Task: estimate the r2SCAN+D4 result for YHI₂ (P3m1).
Answer: calculated density 5.25 g/cm³ and E_hull (compound itself excluded from the hull) 269 meV/atom

Task: estimate the r2SCAN meta-GGA result for full-Heusler Mn₂TiAl.
Answer: calculated density 5.72 g/cm³, cohesive energy per atom 3.98 eV per atom and DOS at the Fermi level 0.472 per eV per atom

Q: What does r2SCAN+U give for Li₂MnO₃ (Fddd)?
A: The calculated density is 3.95 g/cm³ and the E_hull (compound itself excluded from the hull) is -81 meV/atom.
Measurements on Li2MnO3 (monoclinic, C2/m) find a density of 3.9 g/cm³.

Task: estimate the r2SCAN meta-GGA result for Ce2W9O28 (I4/mmm).
Answer: calculated density 7.57 g/cm³, E_hull (compound itself excluded from the hull) 58 meV/atom, cohesive energy per atom 6.55 eV per atom and DOS at the Fermi level 0.23 per eV per atom

Q: What does r2SCAN meta-GGA give for URe₂C₂ (P3̄m1)?
A: The calculated density is 16.78 g/cm³, the cohesive energy per atom is 7.24 eV per atom and the DOS at the Fermi level is 0.622 per eV per atom.

Task: estimate the DFT (PBE) result for ZrIrSn (P6̄2m).
Answer: calculated density 11.39 g/cm³, E_hull (compound itself excluded from the hull) 17 meV/atom, cohesive energy per atom 6.29 eV per atom and DOS at the Fermi level 0.16 per eV per atom

Task: estimate the DFT (PBE) result for MnP-type MoAs (Pnma).
Answer: calculated density 8.64 g/cm³, E_hull (compound itself excluded from the hull) 51 meV/atom, cohesive energy per atom 4.87 eV per atom and DOS at the Fermi level 0.58 per eV per atom

Q: What does r2SCAN+rVV10 give for alpha-lithium boronitride?
A: The calculated density is 1.80 g/cm³, the E_hull (compound itself excluded from the hull) is -201 meV/atom and the cohesive energy per atom is 4.44 eV per atom.
Measurements on Li3BN2 (α, tetragonal, P42212) find a density of 1.747 g/cm³ (calculated from X-ray cell).